MnFeO$_{4}$ (No. 13) by r2SCAN+U => average Bader charge of Mn 2.04 e, average Bader charge of Fe 2.02 e, average Bader charge of O -1.01 e